First-principles data

| crystal | space group | theory | result |
|---|---|---|---|
| K₂LiMnCl₆ (potassium lithium manganese chloride) | P3̄m1 | r²SCAN+U+rVV10 | mean Bader basin volume V_Bader of K 21.9 Å3; mean Bader basin volume V_Bader of Li 3.4 Å3; mean Bader basin volume V_Bader of Mn 9.3 Å3; mean Bader basin volume V_Bader of Cl 29.9 Å3 |
| Sb5O6(PO4) | P212121 | DFT-r2SCAN | mean Bader basin volume V_Bader of Sb 19.6 Å3; mean Bader basin volume V_Bader of P 2.9 Å3; mean Bader basin volume V_Bader of O 14.5 Å3 |
| U(PO₄)F | Pnma | r²SCAN+U | mean Bader basin volume V_Bader of U 16.1 Å3; mean Bader basin volume V_Bader of P 2.8 Å3; mean Bader basin volume V_Bader of O 15.7 Å3; mean Bader basin volume V_Bader of F 15.0 Å3 |
| Pb4GdSb3O13 | R3m | DFT-r2SCAN | mean Bader basin volume V_Bader of Pb 22.2 Å3; mean Bader basin volume V_Bader of Gd 14.3 Å3; mean Bader basin volume V_Bader of Sb 9.0 Å3; mean Bader basin volume V_Bader of O 13.8 Å3 |
| RuNb₄S₈ (ruthenium niobium sulfide) | P6₃/mmc | DFT-r2SCAN | mean Bader basin volume V_Bader of Ru 14.0 Å3; mean Bader basin volume V_Bader of Nb 13.0 Å3; mean Bader basin volume V_Bader of S 20.6 Å3 |
| BaRh₆Si₄ (barium rhodium silicide) | P6̄m2 | DFT-r2SCAN | mean Bader basin volume V_Bader of Ba 20.6 Å3; mean Bader basin volume V_Bader of Rh 16.6 Å3; mean Bader basin volume V_Bader of Si 11.4 Å3 |
| Gd-V-Al compound GdV₂Al₂₀ | Fd3̄m | DFT-r2SCAN | mean Bader basin volume V_Bader of Gd 17.8 Å3; mean Bader basin volume V_Bader of V 15.0 Å3; mean Bader basin volume V_Bader of Al 16.3 Å3 |
| Mg-Pd-Bi compound Mg₄Pd₅Bi | P4/mmm | DFT-r2SCAN | mean Bader basin volume V_Bader of Mg 5.6 Å3; mean Bader basin volume V_Bader of Pd 24.6 Å3; mean Bader basin volume V_Bader of Bi 22.7 Å3 |
| Y-Pt-Zn-Al compound Y₂Pt₄ZnAl₃ | P4̄m2 | DFT-r2SCAN | mean Bader basin volume V_Bader of Y 15.4 Å3; mean Bader basin volume V_Bader of Pt 29.0 Å3; mean Bader basin volume V_Bader of Zn 13.8 Å3; mean Bader basin volume V_Bader of Al 7.0 Å3 |
| Sc6Mg5Zn | Cmmm | DFT-r2SCAN | mean Bader basin volume V_Bader of Sc 17.0 Å3; mean Bader basin volume V_Bader of Mg 24.4 Å3; mean Bader basin volume V_Bader of Zn 35.7 Å3 |
| URh6Pb | P4/mmm | DFT-r2SCAN | mean Bader basin volume V_Bader of U 16.0 Å3; mean Bader basin volume V_Bader of Rh 15.7 Å3; mean Bader basin volume V_Bader of Pb 17.1 Å3 |
| Ba3NiOs2O9 | P-3m1 | r²SCAN+U | mean Bader basin volume V_Bader of Ba 20.6 Å3; mean Bader basin volume V_Bader of Ni 8.7 Å3; mean Bader basin volume V_Bader of Os 10.5 Å3; mean Bader basin volume V_Bader of O 11.6 Å3 |
| Y₃BiO₃ (yttrium bismuth oxide) | C2/m | DFT-r2SCAN | mean Bader basin volume V_Bader of Y 14.3 Å3; mean Bader basin volume V_Bader of Bi 41.9 Å3; mean Bader basin volume V_Bader of O 15.7 Å3 |
| La4Co3O10 | P21/c | r²SCAN+U | mean Bader basin volume V_Bader of La 17.6 Å3; mean Bader basin volume V_Bader of Co 7.6 Å3; mean Bader basin volume V_Bader of O 11.8 Å3 |
| HoCuO₃ (holmium copper oxide) | Pbcm | DFT-r2SCAN | mean Bader basin volume V_Bader of Ho 12.5 Å3; mean Bader basin volume V_Bader of Cu 10.4 Å3; mean Bader basin volume V_Bader of O 12.1 Å3 |
| U₂Fe₁₂P₇ (uranium iron phosphide) | P6̄ | DFT-r2SCAN | mean Bader basin volume V_Bader of U 17.6 Å3; mean Bader basin volume V_Bader of Fe 10.2 Å3; mean Bader basin volume V_Bader of P 13.9 Å3 |
| Mg-Au-Bi compound Mg₃Au₂Bi | P4/mmm | DFT-r2SCAN | mean Bader basin volume V_Bader of Mg 6.6 Å3; mean Bader basin volume V_Bader of Au 32.3 Å3; mean Bader basin volume V_Bader of Bi 39.2 Å3 |
| RhAs2O6 | C2/m | DFT-r2SCAN | mean Bader basin volume V_Bader of Rh 14.2 Å3; mean Bader basin volume V_Bader of As 5.9 Å3; mean Bader basin volume V_Bader of O 11.1 Å3 |
| La-Pt-Au compound La₃Pt₈Au | R3m | DFT-r2SCAN | mean Bader basin volume V_Bader of La 19.1 Å3; mean Bader basin volume V_Bader of Pt 19.2 Å3; mean Bader basin volume V_Bader of Au 21.4 Å3 |
| CaPt₆B₃ (calcium platinum boride) | Cm | DFT-r2SCAN | mean Bader basin volume V_Bader of Ca 11.2 Å3; mean Bader basin volume V_Bader of Pt 18.6 Å3; mean Bader basin volume V_Bader of B 6.5 Å3 |
| BaReO₄F | C2/m | DFT-r2SCAN | mean Bader basin volume V_Bader of Ba 25.8 Å3; mean Bader basin volume V_Bader of Re 11.3 Å3; mean Bader basin volume V_Bader of O 18.7 Å3; mean Bader basin volume V_Bader of F 17.1 Å3 |
| NiPd₂As₂ (nickel palladium arsenide) | Ibam | DFT-r2SCAN | mean Bader basin volume V_Bader of Ni 10.9 Å3; mean Bader basin volume V_Bader of Pd 16.2 Å3; mean Bader basin volume V_Bader of As 16.7 Å3 |
| Cs₃AuBr (cesium gold bromide) | Ama2 | r²SCAN+rVV10 | mean Bader basin volume V_Bader of Cs 60.0 Å3; mean Bader basin volume V_Bader of Au 52.8 Å3; mean Bader basin volume V_Bader of Br 48.2 Å3 |
| ordered W₀.₇₅Mo₀.₂₅ | Immm | DFT-r2SCAN | mean Bader basin volume V_Bader of W 16.2 Å3; mean Bader basin volume V_Bader of Mo 14.8 Å3 |